Formula & Symmetry & System & Functional & Remark & Surface formation energy [J/m2] \\
\hline
Ni5Al & P-62m & (10-10) surface, 7.4 Å film & PBEsol & - & 2.79 \\
(110) CoPtCuAl5 surface & P4mm & 10.0 Å film & HSE12s & doubtful: it includes the strain energy of another functional's geometry & 1.24 \\
TiMoCu & P4/nmm & (101) surface, ending in MoCu over Ti & r²SCAN & - & 2.77 \\
(10-11) Ca3Ag2Al7 surface & R-3m & terminated by a half layer of Ca over Al & r²SCAN & - & 1.00 \\
(102) NdCoAsH surface & P4/nmm & - & r²SCAN & - & 1.08 \\
(11-20) MgTi4InN2 surface & P-6m2 & 7.6 Å film & HISS & doubtful: it includes the strain energy of another functional's geometry & 1.93 \\
NaCaTa2N4 & R-3m & (0001) surface & PBEsol & - & 0.96 \\
(10-2) KSrRh3PtBi4 surface & Pm & - & r2SCAN+rVV10 & - & 0.80 \\
(0001) ZnTi4N3 surface & P6_3/mmc & - & r²SCAN & - & 1.91 \\
Ta3Os & Pm-3n & (321) surface & r²SCAN & - & 3.17 \\
(11-20) Mo3Ru5 surface & P-6m2 & 4.1 Å film & HSE06 & doubtful: it includes the strain energy of another functional's geometry & 2.89 \\
(10-10) Ca6Sn2Ge surface & P-62m & terminated by a half layer of Ca2Ge over Ca & r²SCAN & - & 0.82 \\
(100) SrPtAl2 surface & Cmcm & terminated by SrPtAl2 over SrPtAl2 & r²SCAN & - & 1.32 \\
CoZn2Al6 & I4/mmm & (001) surface, no spin & r²SCAN & - & 1.24 \\
Cu5Cr2O10 & P-1 & (001) surface, ending in O over O and Cu & r²SCAN & - & 0.25 \\
(110) Lu2NiSn6 surface & Cmmm & no spin & r²SCAN & - & 0.86 \\